Simulation summary

## In3PAs2 (space group No. 186)
GGA-PBEsol results
unit cell volume (12 atoms): 327.0 Å³

## Ga24SnGe5O48 (space group P2/m)
r2SCANh results
volume of the conventional unit cell (Z = 1): 847.1 Å³

## potassium tetrachloroplatinate (K2PtCl4) (space group No. 123)
GGA-PBE results
unit cell volume (7 atoms): 216.7 Å³

## KBa2SbO (space group P4/mmm)
HSE results
volume of the unit cell: 153.5 Å³
number of atoms in the cell: 5

## PbGeO2 (space group No. 36)
MACE-MPA-0 (machine-learned potential) results
cell volume: 281.5 Å³
number of atoms in the cell: 16

## Zn4N2HF (space group No. 22)
r²SCAN results
volume of the unit cell: 343.9 Å³
number of atoms in the cell: 32
volume per atom: 10.75 Å³

## CuWS4 (space group No. 2)
r²SCAN results
unit cell volume: 229.9 Å³
number of atoms in the cell: 12

## NbPbS2 (space group No. 194)
AM05 results
unit cell volume (8 atoms): 172.1 Å³

## Ba2LaNbO6 (space group No. 12)
r2SCAN+rVV10 results
unit cell volume: 320.4 Å³
number of formula units Z: 2
volume per atom: 16.02 Å³

## WIr3O8 (space group No. 148)
GGA-PBEsol results
cell volume V (hexagonal axes, 36 atoms): 353.4 Å³
volume per atom: 9.817 Å³

## KInAu2I4 (space group I222)
r²SCAN results
cell volume: 626.2 Å³
number of formula units Z: 2

## LaCu2AlS4 (space group No. 23)
r²SCAN results
volume of the unit cell: 314.9 Å³
number of atoms in the cell: 16

## LiAg2Sb (space group No. 225)
WC results
unit cell volume: 294.6 Å³
number of formula units Z: 4

## K5CdP (space group No. 187)
r²SCAN results
unit cell volume: 369.7 Å³
number of formula units Z: 1

## ordered Sn0.5Ge0.5PtO4 (space group No. 71)
HISS results
conventional cell volume: 251.6 Å³
number of atoms in the cell: 24

## Ba2InReO6 (space group No. 225)
r²SCAN results
unit cell volume: 560.4 Å³
number of atoms in the cell: 40

## CaVF6 (space group No. 148)
r2SCAN+U results
volume of the conventional unit cell (hexagonal axes): 360.5 Å³
number of atoms in the cell: 24

## TaTiPt10 (space group C2/m)
GGA-PBEsol results
volume of the unit cell (24 atoms): 361.6 Å³

## ScGaMgO4 (space group No. 160)
SevenNet-l3i5+D3(BJ) (machine-learned potential) results
unit cell volume (hexagonal axes, 21 atoms): 238.6 Å³

## TiTaNbAl9 (space group No. 42)
RPBE results
cell volume (Z = 4): 772.7 Å³

## Ca2HfNb4O9 (space group No. 123)
r²SCAN results
volume of the conventional unit cell (Z = 1): 207.2 Å³

## TlHI2 (space group No. 140)
r²SCAN results
unit cell volume (16 atoms): 541.4 Å³
volume per atom: 33.84 Å³

## ScAgZnAl (space group No. 216)
LDA results
conventional cell volume: 255.3 Å³
number of formula units Z: 4

## TaW2MoN4 (space group No. 164)
MACE-MPA-0 (machine-learned potential) results
unit cell volume (8 atoms): 81.93 Å³

## Cs2CaClI3 (space group No. 71)
GGA-PBEsol results
unit cell volume: 621.3 Å³
number of atoms in the cell: 14

## Na2AlF5 (space group C2/m)
r²SCAN results
cell volume: 192.3 Å³
number of formula units Z: 2

## Pd5Mn (space group No. 65)
r2SCAN+rVV10 results
unit cell volume (12 atoms): 176.1 Å³
volume per atom: 14.67 Å³

## Ca2ZnO3 (space group No. 71)
MACE-MPA-0 (machine-learned potential) results
volume of the unit cell: 153.1 Å³
number of formula units Z: 2

## NaZn2Ta2F15 (space group No. 167)
r²SCAN results
volume of the conventional unit cell (hexagonal axes, Z = 6): 1728 Å³

## ZrTi4Ir (space group No. 12)
GGA-PBEsol results
volume of the unit cell (Z = 2): 200.1 Å³
volume per atom: 16.68 Å³

## La8(N3)N4F11 (space group C2/m)
r2SCANh results
cell volume (104 atoms): 1730 Å³
volume per atom: 16.63 Å³

## TaVWSi6 (space group No. 107)
GGA-PBEsol results
volume of the conventional unit cell (18 atoms): 241.9 Å³